Calculated properties

Crystal	Space group	Method	∂P$_{a}$/∂T at constant strain at room temperature [MPa/K]	Temperature derivative of thermal pressure in the b direction at room temperature [MPa/K]	Thermal pressure coefficient along the c axis at room temperature [MPa/K]
Nb2SnC MAX phase	P63/mmc	r2SCAN meta-GGA	3.5	3.5	4.6
hexagonal Mn$_{3}$Sn	P6$_{3}$/mmc	r2SCAN meta-GGA	3.7	3.7	3.7